Computed values

We ran r2SCAN on BaSnV2O8 (P-3) and found that its computed VBM–CBM gap is 3.78 eV. When electrons in IrSbS (Pca2$_1$) is calculated with r2SCAN with spin–orbit coupling, the Seebeck coefficient α for a doping density of 1e+18/cm³ at 600 K is -535 μV/K, the Seebeck coefficient α for a doping density of 1e+19/cm³ at 600 K is -339 μV/K, the Seebeck coefficient α for a doping density of 1e+20/cm³ at 600 K is -159 μV/K and the Seebeck coefficient α for a doping density of 1e+21/cm³ at 600 K is -81 μV/K. We ran r2SCAN+U on Tl$_2$Fe(SO$_4$)$_2$·6H$_2$O Tutton salt and found that its single-crystal elastic constant C44 is 8.6 GPa, its single-crystal elastic constant C55 is 12.0 GPa, its single-crystal elastic constant C66 is 5.5 GPa, its single-crystal elastic constant C15 is -6.8 GPa, its single-crystal elastic constant C25 is 0.5 GPa and its single-crystal elastic constant C35 is -2.5 GPa. We ran r2SCAN on Ta-site Sb in Ta$_2$O$_5$ glass (mean over sites) (remark: the same calculation in HSE06 failed its lab check; a learned potential made the glass) and found that its donor level (+1/0) above E$_v$ is 0.18 eV, its acceptor level (0/-1) above E$_v$ is 2.95 eV, its double acceptor level (-1/-2) above E$_v$ is 1.81 eV and its transition level (0/-2) above E$_v$ is 2.38 eV.